DFT results

Cu₂ZnSnTeSe₃ (space group Cm)
functional: HSE06+SOC
hole effective mass along the heaviest direction: 1.5 m_e
hole DOS effective mass: 0.42 m_e
effective DOS N_v (T = 300 K): 6.8e+18 cm⁻³